Simulation summary

Calculations on rhombohedral Sb₃Te [R-3m] with r2SCAN+rVV10 yield a ΔHf of 0.03 eV per atom.

Calculations on orthorhombic Sr₄MnTaO₈ [Cmmm] with r2SCAN+U yield a ΔHf of -3.10 eV per atom.

Calculations on orthorhombic Ce₂CoTiS₅ [Cmc2₁] with r²SCAN yield a ΔHf of -1.84 eV per atom.

Calculations on Pt6B [Fddd] with r²SCAN yield a ΔHf of -0.11 eV per atom.

Calculations on triclinic AuAgF₅ [P-1] with SG4 (remark: doubtful: it includes the strain energy of another functional's geometry) yield a ΔHf of -1.01 eV per atom.

With SOGGA, we obtain for cubic Ba₂AlBiO₆ [Fm-3m] a ΔHf of -2.31 eV per atom.

Calculations on tetragonal LaCo₂Si₂ [P4/nmm] with r²SCAN yield a ΔHf of -0.56 eV per atom.

Calculations on monoclinic ScPt₂ [C2/m] with r²SCAN yield a ΔHf of -1.18 eV per atom.